At the DFT (r2SCAN) level, Ti2Nb2Ir in I4/mmm, #139 shows an elastic shear modulus of 62.4 GPa, an elastic modulus (E) of 168 GPa, a Poisson ratio of 0.35, a calculated density of 9.66 g cm⁻³, a bulk modulus of elasticity of 182 GPa and a universal elastic anisotropy index of 0.19.
According to hybrid DFT (HSE06), MgB2GeO6 in R-3 has a strong optical absorption onset E_onset at 10 μm⁻¹ of 7.964 eV, a R at 589 nm of 6.713 %, a n at 589 nm of 1.699, an Im(ñ) at 589 nm of 0.000, a n at 193 nm of 1.890 and an Im(ñ) at 193 nm of 0.000.
At the DFT (r2SCAN) level, Pt2SnSb3 in Pm shows a mean atomic volume of 24 A^3/atom.
According to DFT (r2SCAN), Fe3Co4Ge in P4/mmm, #123 has a spontaneous magnetization of 1.99 T and a P(E_F) of 28 %.
Measurements on GaP (F-43m) find a formation enthalpy of -101 kJ/mol. According to DFT (LDA), 3C-gallium(III) phosphide has an E_f of -0.4 eV atom⁻¹.
At the r2SCAN shifted to the HSE06 gap with spin–orbit coupling level, Pb8Y6OF32 in R-3, #148 shows a direct absorption edge (α = 1 μm⁻¹) of 5.05 eV, a calculated optical absorption onset relative to E_g of 0.02 eV, a direct absorption edge (α = 10 μm⁻¹) of 5.05 eV, an absorption coefficient at 589 nm from direct transitions of 0.00 per μm and an ideal solar cell efficiency η (thickness L = 0.5 μm, direct absorption) of 0.0 %.
According to r2SCAN+rVV10 with HSE06 band edges, Vac_Br in potassium hexabromoselenate in P4/mnc, #128 (site 8h at 0.21 0.3 0, in equilibrium with the phases into which the crystal would decompose) has a defect formation energy at the valence band maximum (q = +1) of -0.42 eV, a defect formation energy at the valence band maximum (q = 0) of 0.81 eV and a defect formation energy at the valence band maximum (q = -1) of 2.48 eV.
At the r2SCAN with HSE06 band edges level, YB2 deposited on AlGaN2(0001) (remark: this method failed its lab check) shows a barrier height Φ_Bn of 0.67 eV and a barrier height Φ_Bp of 3.51 eV.
According to PET-OMat-S (machine-learned potential), La3NdTe4Cl4 in I4mm has a mean atomic volume of 28 A^3/atom.
According to DFT (r2SCAN), Fe5B6 in Cmmm has a reflectance (λ = 450 nm) of 46 %, a reflectance (λ = 550 nm) of 48 %, a reflectance (λ = 633 nm) of 48 % and a reflectance (λ = 650 nm) of 49 %.
According to DFT (r2SCAN), La3BeVS7 in P6_3, #173 (at 300 K) has a κ_L of 1.7 W/(m K), an isotopically pure lattice thermal conductivity of 1.7 W/(m K), a lattice thermal conductivity including grain-boundary scattering (100 nm grains) of 1.3 W/(m K), a phonon thermal diffusivity of 1.0 mm²/s, a ρc_v of 1.67 MJ/(m³ K) and a heat-capacity-weighted relative anharmonic linewidth (% of phonon frequency) of 1.9.
At the DFT (r2SCAN) level, Mn2CoSi in I4/mmm, #139 shows a closest Co–Si contact distance of 2.40 Å, a closest Mn–Co contact distance of 2.44 Å and a smallest manganese–manganese separation d_min of 2.48 Å.